DFT results

Task: estimate the r2SCAN result for ZrSi2CGe2 [No. 44].
Answer: lowest optical phonon at the zone centre (negative if imaginary) 55.42 cm⁻¹

Q: What does r2SCAN give for RbSr2AsI2 [C2/m]?
A: The formation energy is -1.48 eV/atom.

Q: What does r2SCAN+rVV10 give for ScPt (110) (Pm-3m) deposited on In2Si2O7 (110) (C2/m)?
A: The shortest distance across is 1.97 Å and the interface dipole is -0.96 eV.

Q: What does r2SCAN+rVV10 give for AuScSnTe3 [No. 11]?
A: The formation energy is -0.64 eV/atom.

Q: What does r2SCAN shifted to the HSE06 gap+SOC give for Tl2AgCaBr5 [Cmc21]?
A: The refractive index at 589 nm (along a) is 2.19, the refractive index at 589 nm (along b) is 2.18 and the refractive index at 589 nm (along c) is 2.15.

Q: What does r2SCAN give for ScTaRu2 [No. 123]?
A: The absorption of a small sphere in water (400 to 700 nm) is 8.3 μm²/μm³ and the absorption of a small sphere in water (700 to 1350 nm) is 3.9 μm²/μm³.

Q: What does r2SCAN give for Pr3Ni6Si2 [Im-3m]?
A: The reflectance (450 nm) is 51 %, the reflectance (550 nm) is 60 %, the reflectance (633 nm) is 69 % and the reflectance (650 nm) is 69 %.

Q: What does r2SCAN give for RhPt3Sb4 [No. 10]?
A: The shear modulus is 39.2 GPa, the Young's modulus is 108 GPa, the Poisson ratio is 0.37, the density is 12 g/cm³, the hydrostatic bulk modulus is 141 GPa and the universal anisotropy index is 0.42.

Q: What does r2SCAN give for Ba3Ga3NbSi2O14 [No. 150]?
A: The elastic constant (C11) is 150 GPa, the elastic constant (C12) is 64.3 GPa, the elastic constant (C13) is 74.3 GPa, the elastic constant (C33) is 170 GPa, the elastic constant (C44) is 57.2 GPa and the elastic constant (C14) is -4.5 GPa.

Q: What does r2SCAN give for Lu3Ga5O12 garnet?
A: The volume is 11.3 Å³/atom.

Q: What does r2SCAN give for a (21-30)-oriented hexagonal GdInO3 surface (terminated by In0.5O (out of GdInO3) over half a plane of O, GdIn0.5O (out of GdInO), half a plane of O and GdInO3 and, on the other side, terminated by half a plane of O over 0.5 In (out of GdInO), half a plane of O, GdIn0.5O2 (out of GdInO3) and GdInO3)?
A: The mean surface energy is 1.09 J/m², the filled surface states above valence top is 0.12 eV and the mean tensile surface stress averaged over directions is 0.7 N/m.

Task: estimate the r2SCAN result for KTaB2O6 [No. 31].
Answer: calculated least direct gap with spin-orbit coupling 4.41 eV